Computed values

Task: estimate the r2SCAN+U result for orthorhombic AlVO₃ (space group Pnma).
Answer: 11 component of the elastic stiffness tensor in Voigt notation 438 GPa, 12 component of the elastic stiffness tensor in Voigt notation 203 GPa, 13 component of the elastic stiffness tensor in Voigt notation 128 GPa, 22 component of the elastic stiffness tensor in Voigt notation 413 GPa, 23 component of the elastic stiffness tensor in Voigt notation 134 GPa and 33 component of the elastic stiffness tensor in Voigt notation 398 GPa

Task: estimate the r²SCAN result for trigonal BaIr₂O₆ (space group P3̄1m).
Answer: 11 component of the elastic stiffness tensor in Voigt notation 212 GPa, 12 component of the elastic stiffness tensor in Voigt notation 139 GPa, 13 component of the elastic stiffness tensor in Voigt notation 51.1 GPa, 33 component of the elastic stiffness tensor in Voigt notation 91.3 GPa, 44 component of the elastic stiffness tensor in Voigt notation 29.6 GPa and 15 component of the elastic stiffness tensor in Voigt notation 13.1 GPa

Q: What does r²SCAN give for La4Ga3Al (space group Pmm2)?
A: The 44 component of the elastic stiffness tensor in Voigt notation is 17.7 GPa, the 55 component of the elastic stiffness tensor in Voigt notation is 6.3 GPa and the 66 component of the elastic stiffness tensor in Voigt notation is 50.4 GPa.

Q: What does r²SCAN give for orthorhombic AgAuF₄ (space group Fddd)?
A: The 44 component of the elastic stiffness tensor in Voigt notation is 11.2 GPa, the 55 component of the elastic stiffness tensor in Voigt notation is 13.5 GPa and the 66 component of the elastic stiffness tensor in Voigt notation is 10.1 GPa.

Task: estimate the r²SCAN result for orthorhombic Y₂RuGe (space group Amm2).
Answer: 11 component of the elastic stiffness tensor in Voigt notation 112 GPa, 12 component of the elastic stiffness tensor in Voigt notation 83.7 GPa, 13 component of the elastic stiffness tensor in Voigt notation 77.8 GPa, 22 component of the elastic stiffness tensor in Voigt notation 140 GPa, 23 component of the elastic stiffness tensor in Voigt notation 55.6 GPa and 33 component of the elastic stiffness tensor in Voigt notation 123 GPa

Task: estimate the r²SCAN result for tetragonal ScNi₂Pd (space group P4/mmm).
Answer: 11 component of the elastic stiffness tensor in Voigt notation 235 GPa, 12 component of the elastic stiffness tensor in Voigt notation 127 GPa, 13 component of the elastic stiffness tensor in Voigt notation 124 GPa, 33 component of the elastic stiffness tensor in Voigt notation 227 GPa, 44 component of the elastic stiffness tensor in Voigt notation 99.5 GPa and 66 component of the elastic stiffness tensor in Voigt notation 87.4 GPa

Task: estimate the r2SCAN+rVV10 and r2SCAN result for monoclinic GeAsP (space group C2).
Answer: 11 component of the elastic stiffness tensor in Voigt notation 28.7 GPa, 12 component of the elastic stiffness tensor in Voigt notation 9.2 GPa, 13 component of the elastic stiffness tensor in Voigt notation 14.1 GPa, 22 component of the elastic stiffness tensor in Voigt notation 84.9 GPa, 23 component of the elastic stiffness tensor in Voigt notation 21.3 GPa and 33 component of the elastic stiffness tensor in Voigt notation 73.9 GPa

Task: estimate the r2SCAN+rVV10 result for triclinic (C₄H₈N₁₀)Cl₂·2H₂O (space group P1̄).
Answer: 11 component of the elastic stiffness tensor in Voigt notation 31.4 GPa, 12 component of the elastic stiffness tensor in Voigt notation 19.0 GPa, 13 component of the elastic stiffness tensor in Voigt notation 8.4 GPa, 22 component of the elastic stiffness tensor in Voigt notation 23.3 GPa, 23 component of the elastic stiffness tensor in Voigt notation 6.5 GPa and 33 component of the elastic stiffness tensor in Voigt notation 66.0 GPa